According to rev-vdW-DF2, trigonal Pt2Te3 (P-3m1, no. 164) has a net magnetic moment μ of 0.00 μB/atom.

According to DFT-r2SCAN, triclinic Sr2NiRhO6 (P1, no. 1) has a net magnetic moment μ of 0.00 μB/atom.